{"compound": "Hf1 Mg1 Mn1 S4", "space_group": "Imma, #74", "method": "r2SCAN", "binding energy per atom relative to free atoms (SOC included) [eV per atom]": 4.77}
{"compound": "O9 W2 Y2", "space_group": "P21/c, #14", "method": "r2SCAN", "binding energy per atom relative to free atoms (SOC included) [eV per atom]": 6.77}